DFT results

CaMg5Sn6 (Immm), 119Sn Mössbauer effect by r2SCAN → mean isomer shift against CaSnO3 or SnO2 2.42 mm/s
Na4CeTb3S8 (R-3m) by r2SCAN shifted to the HSE06 gap → refractive index at long wavelengths 2.06, electronic permittivity 4.25, refractive index at 589 nm 2.12, birefringence at long wavelengths 0.100, birefringence at 589 nm 0.114, Abbe number 25
Mg3MnN3 (P6_3/mmc) by r2SCAN → Neel temperature 75 K, mean field temperature 116 K, Curie Weiss temperature -168 K, magnon bandwidth 38 meV, fastest magnon speed 16 km/s
cubic magnesium sulfide (100) with a cubic MgRh2O4 (100) overlayer by r2SCAN+rVV10 with HSE06 band edges → valence offset (film less substrate) 0.161 eV, conduction offset (film less substrate) -0.556 eV
YRh4ZnAl2 (P4/mmm) by r2SCAN → electrons per atom (filled shells, Al 3p) 2.1, band centre from the Fermi level (filled shells, Al 3p) -3.48 eV
Y6Al2C (Fm-3m) by r2SCAN → field gradient Vzz (Y) -11.2 ×10²¹ V/m², field gradient's asymmetry (Y) 0.00, field gradient Vzz (Al) 0.00 ×10²¹ V/m², field gradient Vzz (C) 0.00 ×10²¹ V/m²
CuSbAs2 (I-42d), holes by r2SCAN + spin-orbit coupling (remark: The undoped crystal's own electrons and holes change the coefficient by 10 μV/K or more up to 10²⁰ per cm³ at 300 K, up to 10²⁰ at 600 K and up to 10²¹ at 900 K, and the second set's often at heavier doping and lower temperature too. Those values hang on the overlap, and on giving electrons and holes the same relaxation time. r2SCAN can close a real gap. HSE06 gives these bands no gap) → Seebeck coefficient at 900 K (doping 1e+18 per cm³) 0 μV/K, Seebeck coefficient at 900 K (doping 1e+19 per cm³) 1 μV/K, Seebeck coefficient at 900 K (doping 1e+20 per cm³) 16 μV/K, Seebeck coefficient at 900 K (doping 1e+21 per cm³) 69 μV/K
CdS (cadmium sulfide) (R3m), holes by r2SCAN + spin-orbit coupling → highest power factor over relaxation time (300 K) 9.4 ×10¹⁰ W/(m K² s), highest power factor over relaxation time (900 K) 47 ×10¹⁰ W/(m K² s)
Y3C2 (R-3m) by r2SCAN → net magnetic moment 0.0 μB per atom
Ba3W2O9 (R-3c), Cl on O's site, site 18e at 0.85 0 0.25 by r2SCAN with HSE06 band edges (remark: further charges may be stable) → unpaired electrons (charge +1) 0.00, unpaired electrons (charge 0) 1
InGeTe3 (R-3) by vdW-DF3-opt1 (remark: doubtful) → mean electron effective mass 0.07 electron masses
GaN (gallium nitride), Ca_Ga-B_Ga by r2SCAN → binding energy (positive if they attract) (B_Ga(0) + Ca_Ga(0) → B_Ga–Ca_Ga(0)) 0.78 eV, binding energy (positive if they attract) (B_Ga(0) + Ca_Ga(-1) → B_Ga–Ca_Ga(-1)) 0.40 eV
NpH3CPO5 (P-1) by r2SCAN+rVV10 → electrons per atom (filled shells, Np 6d) 1.6, band centre from the valence band top (filled shells, Np 6d) -4.11 eV, electrons per atom (filled shells, Np 5f) 3.7, band centre from the valence band top (filled shells, Np 5f) -1.84 eV, electrons per atom (filled shells, H 1s) 0.6, band centre from the valence band top (filled shells, H 1s) -4.42 eV
BeSnAsP (Cc) by HSE06 → net magnetic moment 0.0 μB per atom
V2Cr13 (P-1) by r2SCAN → log moment slope with log volume 1.73
CsC6HO4Cl2·2H2O (P2_1/c) by r2SCAN+rVV10 → elastic constant (C46) -1.8 GPa
AuF2 (Cmce), sheet, 1 layer by r2SCAN+D3(BJ) → cleavage energy 0.5 J/m²
C8H12Cl2CuN6 (P2_1/c) by HSE06 → calculated band gap 3.6 eV
Na2Ca3Br6Cl2 (R-3m) by r2SCAN+rVV10 → formation energy -2.2 eV per atom
OsS2 (osmium disulfide) (Pnnm), (101) slab by r2SCAN → surface energy 1.3 J/m²
MgCd2ZnTe4 (I-4) by r2SCAN + spin-orbit coupling → undoped conductivity over relaxation time (900 K) 0.00034 ×10¹⁸ per Ω m s
PbTi0.25Sn0.75O3/BaTi0.5Hf0.5O3 interface on a (001) BaTi0.5Hf0.5O3 substrate by a dielectric-dependent hybrid + spin-orbit coupling (remark: this method failed a lab check: barrier for electrons) → electron barrier from the first layer into the second 0.127 eV
PrPS (Pnma), at 300 K by r2SCAN → lattice thermal conductivity within one 100 nm grain (a) 4.0 W/(m K), lattice thermal conductivity within one 100 nm grain (b) 5.6 W/(m K), lattice thermal conductivity within one 100 nm grain (c) 1.9 W/(m K)
Sr2PdH4 (I4/mmm) by DSH → calculated band gap 1.6 eV
RbAlSi (P-6m2) by PET-OMAD-S (machine-learned potential) → lowest optical phonon at the zone centre (negative if imaginary) 91.61 cm⁻¹, mean lattice thermal conductivity at 300 K 3.603 W/(m K), lattice thermal conductivity across the c axis at 300 K 4.997 W/(m K), lattice thermal conductivity along the c axis at 300 K 0.815 W/(m K), mean lattice thermal conductivity at 300 K with a single isotope of each element 3.629 W/(m K)
RhAu8 (I4/mmm), +3% uniaxial strain along [001], other dimensions held by r2SCAN → mean distance to the nearest neighbour 2.840 Å, shortest distance from Rh to its first shell of neighbours 2.850 Å, longest distance from Rh to its first shell of neighbours 2.921 Å
Ba2GaSn6 (Fm-3m) by r2SCAN → reflectance (450 nm) 64 %, reflectance (550 nm) 63 %, reflectance (633 nm) 60 %, reflectance (650 nm) 60 %
AuGeAs (C2) by r2SCAN → gap slope with pressure 27.5 meV/GPa, calculated gap slope with log volume -1.71 eV, calculated least direct gap slope with log volume -2.82 eV, hydrostatic bulk modulus 62.1 GPa
monolayer SnS on Mo(110) by r2SCAN+rVV10 (remark: the sheet didn't stay whole) → unrelaxed work of separation 4.40 J/m², work function of the contact 4.75 eV, change of vacuum level on adding the sheet -0.392 eV
P63/mmc Hf(0001) on R-3m Th3N4(0001) by r2SCAN+rVV10 (remark: this method failed a lab check: work of separation) → work of separation 3.04 J/m²
V2WSi2 (P4/mbm) by r2SCAN → states at the Fermi level 0.69 per eV per atom
ScMnFeC2 (I-4m2) by r2SCAN → density 5.86 g/cm³